{"compound": "C6H4N2S2", "space_group": "P21/c", "method": "r2SCAN+rVV10", "shear modulus [GPa]": 6.7, "Young's modulus [GPa]": 17.4, "Poisson ratio": 0.30, "density [g/cm³]": 1.68, "hydrostatic bulk modulus [GPa]": 13.4, "universal anisotropy index": 2.7}
{"compound": "Y5GaS9", "space_group": "P-1", "method": "r2SCAN+rVV10", "shear modulus [GPa]": 28.5, "Young's modulus [GPa]": 72.4, "Poisson ratio": 0.27, "density [g/cm³]": 3.52, "hydrostatic bulk modulus [GPa]": 51.9, "universal anisotropy index": 0.35}
{"compound": "BaRuRhAs2", "space_group": "I-4m2", "method": "r2SCAN", "shear modulus [GPa]": 45.2, "Young's modulus [GPa]": 116, "Poisson ratio": 0.28, "density [g/cm³]": 7.58, "hydrostatic bulk modulus [GPa]": 83.3, "universal anisotropy index": 1.0}
{"compound": "BSF", "space_group": "P21/m", "method": "r2SCAN+rVV10", "shear modulus [GPa]": 12.1, "Young's modulus [GPa]": 30.7, "Poisson ratio": 0.27, "density [g/cm³]": 2.30, "hydrostatic bulk modulus [GPa]": 14.6, "universal anisotropy index": 14}
{"compound": "Ba3GaN3", "space_group": "P63/m", "method": "r2SCAN", "shear modulus [GPa]": 22, "Young's modulus [GPa]": 57}
{"compound": "Ni3V2S8", "space_group": "Pbam", "method": "r2SCAN", "shear modulus [GPa]": 31.9, "Young's modulus [GPa]": 75.9, "Poisson ratio": 0.19, "density [g/cm³]": 3.93, "hydrostatic bulk modulus [GPa]": 36.4, "universal anisotropy index": 1.5}
{"compound": "BaPdAg2In4", "space_group": "R-3m", "method": "r2SCAN", "shear modulus [GPa]": 20.7, "Young's modulus [GPa]": 55.3, "Poisson ratio": 0.33, "density [g/cm³]": 7.73, "hydrostatic bulk modulus [GPa]": 53.4, "universal anisotropy index": 2.7}
{"compound": "NbW3", "space_group": "Immm", "method": "r2SCAN", "shear modulus [GPa]": 127, "Young's modulus [GPa]": 331, "Poisson ratio": 0.30, "density [g/cm³]": 16.4, "hydrostatic bulk modulus [GPa]": 281, "universal anisotropy index": 0.12}
{"compound": "ZrSnTe4", "space_group": "Cmc21", "method": "r2SCAN+rVV10", "shear modulus [GPa]": 17, "Young's modulus [GPa]": 41}
{"compound": "Chevrel phase LuMo6S8", "method": "r2SCAN", "shear modulus [GPa]": 44.9, "Young's modulus [GPa]": 117, "Poisson ratio": 0.30, "density [g/cm³]": 6.20, "hydrostatic bulk modulus [GPa]": 92.5, "universal anisotropy index": 1.9}
{"compound": "Mn2TaSi", "space_group": "Fm-3m", "method": "r2SCAN", "shear modulus [GPa]": 129, "Young's modulus [GPa]": 331, "Poisson ratio": 0.29, "density [g/cm³]": 10.7, "hydrostatic bulk modulus [GPa]": 258, "universal anisotropy index": 0.12}
{"compound": "gallium dichloride (GaCl2)", "space_group": "Pnna", "method": "r2SCAN+rVV10", "shear modulus [GPa]": 7.4, "Young's modulus [GPa]": 19.3, "Poisson ratio": 0.31, "density [g/cm³]": 2.96, "hydrostatic bulk modulus [GPa]": 16.5, "universal anisotropy index": 0.75, "measured": "density 2.7 g/cm³"}
{"compound": "NaCd4P3", "space_group": "R-3m", "method": "r2SCAN", "shear modulus [GPa]": 24.8, "Young's modulus [GPa]": 63.1, "Poisson ratio": 0.27, "density [g/cm³]": 5.15, "hydrostatic bulk modulus [GPa]": 42.7, "universal anisotropy index": 0.61}
{"compound": "Cu4CdZnP16", "space_group": "P-1", "method": "r2SCAN+rVV10", "shear modulus [GPa]": 45, "Young's modulus [GPa]": 115}
{"compound": "Sc3Ta2WC6", "space_group": "C2/m", "method": "r2SCAN", "shear modulus [GPa]": 197, "Young's modulus [GPa]": 470, "Poisson ratio": 0.19, "density [g/cm³]": 9.08, "hydrostatic bulk modulus [GPa]": 254, "universal anisotropy index": 0.04}
{"compound": "Ga35RuN36", "space_group": "Cm", "method": "r2SCAN", "shear modulus [GPa]": 95, "Young's modulus [GPa]": 245}
{"compound": "DyCoGe", "space_group": "Pnma", "method": "r2SCAN", "shear modulus [GPa]": 65.7, "Young's modulus [GPa]": 160, "Poisson ratio": 0.22, "density [g/cm³]": 9.22, "hydrostatic bulk modulus [GPa]": 93.7, "universal anisotropy index": 0.44}
{"compound": "sulvanite-type copper vanadium telluride", "method": "r2SCAN", "shear modulus [GPa]": 21, "Young's modulus [GPa]": 52}
{"compound": "L12 Ni3Ge", "method": "PBEsol", "shear modulus [GPa]": 97, "Young's modulus [GPa]": 254}
{"compound": "AgMg2AlS4", "space_group": "I-42m", "method": "r2SCAN", "shear modulus [GPa]": 21.3, "Young's modulus [GPa]": 57.5, "Poisson ratio": 0.35, "density [g/cm³]": 2.95, "hydrostatic bulk modulus [GPa]": 64.0, "universal anisotropy index": 1.1}
{"compound": "C22H30N4O6", "space_group": "P-1", "method": "r2SCAN+rVV10", "shear modulus [GPa]": 4.9, "Young's modulus [GPa]": 13.1, "Poisson ratio": 0.33, "density [g/cm³]": 1.41, "hydrostatic bulk modulus [GPa]": 12.0, "universal anisotropy index": 2.8}
{"compound": "SrSc(PO4)2", "space_group": "C2/m", "method": "r2SCAN", "shear modulus [GPa]": 26.4, "Young's modulus [GPa]": 69.3, "Poisson ratio": 0.31, "density [g/cm³]": 3.22, "hydrostatic bulk modulus [GPa]": 52.1, "universal anisotropy index": 2.6}
{"compound": "NaMgAs", "space_group": "P4/nmm", "method": "r2SCAN", "shear modulus [GPa]": 23, "Young's modulus [GPa]": 57}
{"compound": "MgCr2O4", "space_group": "Fd-3m", "method": "r2SCAN", "shear modulus [GPa]": 75, "Young's modulus [GPa]": 198}